Calculated properties

At the r2SCAN level, FeLaNaH6 [F-43m, no. 216] shows a cell volume (Z = 4) of 357.1 Å³. According to r2SCAN+rVV10, GaCo8Ca3BaKGe7 [I4mm, no. 107] has a cell volume (42 atoms) of 796.7 Å³. At the r2SCAN+rVV10 level, Zn3La2P4 [Pmn21, no. 31] shows a cell volume of 368.5 Å³ and a number of atoms in the cell of 18. At the rVV10 level, B20 RuGe [P213, no. 198] shows a cell volume (Z = 4) of 120.5 Å³.